DFT results

Formula  Symmetry  Method  Bulk-to-shear modulus ratio  Longitudinal acoustic velocity [km s⁻¹]  Speed of sound (transverse waves) [km s⁻¹]  Debye sound velocity v$_{D}$ [km s⁻¹]  θ$_{D}$ [K]  Glass limit of κ$_{lat}$ [W m-1 K-1]
As1 Sc3 Te3  P2$_{1}$/m, no. 11  r2SCAN+rVV10  1.59  4.24  2.48  2.75  274  0.57